Computed values

PdF$_4$(110) [Fdd2] on InGaN$_2$(010) [Pmc2$_1$] [wurtzite (10-10)]
functional: r2SCAN+rVV10 with HSE06 band edges
E$_v$(PdF$_4$) - E$_v$(InGaN$_2$): -1.13 eV
E$_c$(PdF$_4$) - E$_c$(InGaN$_2$): 0.24 eV

RbN$_3$(112) [I4/mcm] on LaOBr(001) [P4/nmm]
functional: r2SCAN+rVV10 with HSE06 band edges
E$_v$(RbN$_3$) - E$_v$(LaOBr): 1.38 eV
E$_c$(RbN$_3$) - E$_c$(LaOBr): 1.91 eV

C2/c Li3TaO4(001) on I-42m Cu2CdSiTe4(001)
functional: r2SCAN+rVV10 with HSE06 band edges
E$_v$(Li$_3$TaO$_4$) - E$_v$(Cu$_2$CdSiTe$_4$): -3.14 eV
E$_c$(Li$_3$TaO$_4$) - E$_c$(Cu$_2$CdSiTe$_4$): 1.88 eV

CdS(111)B [F-43m] on CaIn$_2$P$_2$(0001) [P6$_3$/mmc], coincidence cell 3
functional: r2SCAN+rVV10 with HSE06 band edges
E$_v$(CdS) - E$_v$(CaIn$_2$P$_2$): -1.01 eV
E$_c$(CdS) - E$_c$(CaIn$_2$P$_2$): -0.0439 eV

GaN(110) [F-43m] on ZnSnSb$_2$(110) [I-42d]
functional: r2SCAN+rVV10 with HSE06 band edges
E$_v$(GaN) - E$_v$(ZnSnSb$_2$): -2.08 eV
E$_c$(GaN) - E$_c$(ZnSnSb$_2$): 0.57 eV

AlAs(110) [F-43m] on CdSnP$_2$(110) [I-42d]
functional: r2SCAN+rVV10 with dielectric-dependent hybrid r2SCAN band edges
remark: not checked against measurements
E$_v$(AlAs) - E$_v$(CdSnP$_2$): -0.36 eV
E$_c$(AlAs) - E$_c$(CdSnP$_2$): 0.59 eV

SrTiO$_3$(110) [Pm-3m] on CuGaSe$_2$(110) [I-42d]
functional: r2SCAN+rVV10 with HSE06 band edges
E$_v$(SrTiO$_3$) - E$_v$(CuGaSe$_2$): -2.71 eV
E$_c$(SrTiO$_3$) - E$_c$(CuGaSe$_2$): -0.735 eV

InGaP$_2$(112) [P-4m2] [zincblende (110)] on AlGaAs$_2$(112) [P-4m2] [zincblende (110)], coincidence cell 2
functional: HSE06
remark: not checked against measurements
E$_v$(InGaP$_2$) - E$_v$(AlGaAs$_2$): -0.13 eV
E$_c$(InGaP$_2$) - E$_c$(AlGaAs$_2$): -0.10 eV

F-43m SiGe(110) on I41/amd HfSiO4(101)
functional: r2SCAN+rVV10 with HSE06 band edges
E$_v$(SiGe) - E$_v$(HfSiO$_4$): 3.04 eV
E$_c$(SiGe) - E$_c$(HfSiO$_4$): -3.24 eV

MgSiN$_2$(100) [Pna2$_1$] on CuInSe$_2$(110) [I-42d], coincidence cell 2
functional: r2SCAN+rVV10 with HSE06 band edges
E$_v$(MgSiN$_2$) - E$_v$(CuInSe$_2$): -1.51 eV
E$_c$(MgSiN$_2$) - E$_c$(CuInSe$_2$): 3.33 eV

I-42d MgGeAs2(001) on F-43m InAs(100)
functional: r2SCAN+rVV10
remark: not checked against measurements
E$_v$(MgGeAs$_2$) - E$_v$(InAs): -0.18 eV
E$_c$(MgGeAs$_2$) - E$_c$(InAs): 1.01 eV

P42/mnm Bi2MgO6(110) on F-43m ZnS(110)
functional: r2SCAN+rVV10 with HSE06 band edges
E$_v$(Bi$_2$MgO$_6$) - E$_v$(ZnS): -0.925 eV
E$_c$(Bi$_2$MgO$_6$) - E$_c$(ZnS): -3.26 eV

Pnma YCuS2(001) on R3m InSe(0001)
functional: r2SCAN+rVV10 with HSE06 band edges
E$_v$(YCuS$_2$) - E$_v$(InSe): -0.21 eV
E$_c$(YCuS$_2$) - E$_c$(InSe): 1.32 eV

PbSe(100) [Fm-3m] on InGaP$_2$(100) [P-4m2] [zincblende (110)]
functional: r2SCAN+rVV10 with HSE06 band edges
E$_v$(PbSe) - E$_v$(InGaP$_2$): 0.352 eV

F-43m CdS(110) on F-43m CdSe(110), fit 2
functional: r2SCAN+rVV10
remark: this method missed its lab check
E$_v$(CdS) - E$_v$(CdSe): -0.46 eV
E$_c$(CdS) - E$_c$(CdSe): 0.14 eV

F-43m BAs(110) on P-3m1 Mg3Sb2(10-11)
functional: r2SCAN+rVV10 with HSE06 band edges
E$_v$(BAs) - E$_v$(Mg$_3$Sb$_2$): -0.340 eV
E$_c$(BAs) - E$_c$(Mg$_3$Sb$_2$): 0.897 eV

I41/amd TiO2(112) on Pnma MoO3(100)
functional: r2SCAN+rVV10 with HSE06 band edges
E$_v$(TiO$_2$) - E$_v$(MoO$_3$): 1.92 eV
E$_c$(TiO$_2$) - E$_c$(MoO$_3$): 2.31 eV

I-42d CuAlSe2(110) on I-42d ZnSnP2(110)
functional: HSE06
remark: not checked against measurements
E$_v$(CuAlSe$_2$) - E$_v$(ZnSnP$_2$): -0.25 eV
E$_c$(CuAlSe$_2$) - E$_c$(ZnSnP$_2$): 0.33 eV

Sr$_3$Sn$_2$O$_7$(100) [Cmcm] on InP(110) [F-43m], coincidence cell 2
functional: r2SCAN+rVV10 with HSE06 band edges
E$_v$(Sr$_3$Sn$_2$O$_7$) - E$_v$(InP): -1.63 eV
E$_c$(Sr$_3$Sn$_2$O$_7$) - E$_c$(InP): 1.12 eV

P41212 SiO2(001) on Fm-3m HfO2(110), fit 3
functional: r2SCAN+rVV10 with HSE06 band edges
E$_v$(SiO$_2$) - E$_v$(HfO$_2$): -1.09 eV
E$_c$(SiO$_2$) - E$_c$(HfO$_2$): 1.03 eV

ZrO$_2$(111) [Fm-3m] on GaN(110) [F-43m]
functional: r2SCAN+rVV10 with HSE06 band edges
E$_v$(ZrO$_2$) - E$_v$(GaN): -1.35 eV
E$_c$(ZrO$_2$) - E$_c$(GaN): 0.642 eV
measured: the interface of GaN with ZrO2: valence band offset = 1 eV (GaN's edge is the higher, film, ZrO2 by atomic layer deposition, XPS), conduction band offset = 1.2 eV (ZrO2's edge is the higher, film, ZrO2 by atomic layer deposition, XPS)

ZnSnAs$_2$(100) [I-42d] on ZnSe(100) [F-43m], coincidence cell 2
functional: r2SCAN+rVV10 with dielectric-dependent hybrid r2SCAN band edges
remark: not checked against measurements
E$_v$(ZnSnAs$_2$) - E$_v$(ZnSe): 1.55 eV
E$_c$(ZnSnAs$_2$) - E$_c$(ZnSe): -0.57 eV

CuBr(110) [F-43m] on CuGaSe$_2$(110) [I-42d]
functional: r2SCAN+rVV10
remark: not checked against measurements
E$_v$(CuBr) - E$_v$(CuGaSe$_2$): 0.15 eV
E$_c$(CuBr) - E$_c$(CuGaSe$_2$): 0.44 eV

Pm-3m SrTiO3(100) on Cmce Bi2TeO6(010)
functional: r2SCAN+rVV10 with HSE06 band edges
E$_v$(SrTiO$_3$) - E$_v$(Bi$_2$TeO$_6$): 0.284 eV
E$_c$(SrTiO$_3$) - E$_c$(Bi$_2$TeO$_6$): 0.654 eV

GeO$_2$(100) [P4$_2$/mnm] on Cu$_2$O(110) [Pn-3m]
functional: r2SCAN+rVV10 with HSE06 band edges
E$_v$(GeO$_2$) - E$_v$(Cu$_2$O): -2.86 eV
E$_c$(GeO$_2$) - E$_c$(Cu$_2$O): -1.06 eV

P41212 SiO2(101) on P63/mmc BN(0001)
functional: r2SCAN+rVV10 with HSE06 band edges
E$_v$(SiO$_2$) - E$_v$(BN): -2.64 eV
E$_c$(SiO$_2$) - E$_c$(BN): -0.61 eV

SnO$_2$(101) [P4$_2$/mnm] on MgB$_9$N(0001) [R-3m]
functional: r2SCAN+rVV10 with HSE06 band edges
E$_v$(SnO$_2$) - E$_v$(MgB$_9$N): -2.35 eV
E$_c$(SnO$_2$) - E$_c$(MgB$_9$N): -1.85 eV

SiC(110) [F-43m] on GaN(110) [F-43m]
functional: r2SCAN+rVV10
E$_v$(SiC) - E$_v$(GaN): 0.57 eV
measured: the interface of SiC with GaN: valence band offset = 1.02 eV (in size, on 6H-SiC, type-II)

R-3 CaPtF6(01-12) on C2/c Nb2O5(100)
functional: r2SCAN+rVV10 with HSE06 band edges
E$_v$(CaPtF$_6$) - E$_v$(Nb$_2$O$_5$): -0.267 eV
E$_c$(CaPtF$_6$) - E$_c$(Nb$_2$O$_5$): 0.273 eV

Ga$_2$AsP(100) [P-4m2] [zincblende (110)] on ScF$_3$(110) [Pm-3m]
functional: r2SCAN+rVV10 with HSE06 band edges
E$_v$(Ga$_2$AsP) - E$_v$(ScF$_3$): 5.83 eV
E$_c$(Ga$_2$AsP) - E$_c$(ScF$_3$): -1.21 eV

Sr$_3$As$_4$(010) [Fdd2] on LiNbO$_2$(0001) [P6$_3$/mmc]
functional: r2SCAN+rVV10 with HSE06 band edges
E$_v$(Sr$_3$As$_4$) - E$_v$(LiNbO$_2$): -0.69 eV
E$_c$(Sr$_3$As$_4$) - E$_c$(LiNbO$_2$): -1.92 eV

Fm-3m HfO2(110) on R-3m CuGaO2(01-12)
functional: r2SCAN+rVV10 with HSE06 band edges
E$_v$(HfO$_2$) - E$_v$(CuGaO$_2$): -2.06 eV
E$_c$(HfO$_2$) - E$_c$(CuGaO$_2$): 0.93 eV